First-principles data

formula & space group & system & theory & result \\
\hline
In8P7As & Pmmm & Ge substituting for In (site 1 of 4), 1 in 16 & hybrid DFT (HSE06) & density of states within about 0.4 eV of the Fermi level 0.379 states/eV per atom \\
ordered Cs$_{0.5}$Rb$_{0.5}$AlBr$_4$ & R$\bar{3}$, rhombohedral & - & r2SCAN+rVV10 & formation energy -1.60 eV per atom \\
V4MoSn & P4/mmm & - & DFT (r2SCAN) & electrons per atom (filled shells, V 3d) 3.9; band centre from the Fermi level (filled shells, V 3d) -1.82 eV; electrons per atom (filled shells, Mo 4d) 5.3; band centre from the Fermi level (filled shells, Mo 4d) -2.32 eV; electrons per atom (filled shells, Sn 5s) 1.4; band centre from the Fermi level (filled shells, Sn 5s) -8.63 eV \\
La$_5$Rh$_{15}$B$_4$ & P4/mmm, tetragonal & - & DFT (r2SCAN) & electrons per atom (filled shells, La 5d) 2.1; band centre from the Fermi level (filled shells, La 5d) -2.68 eV; electrons per atom (filled shells, La 4f) 0.3; band centre from the Fermi level (filled shells, La 4f) -1.90 eV; electrons per atom (filled shells, Rh 4d) 8.2; band centre from the Fermi level (filled shells, Rh 4d) -2.31 eV \\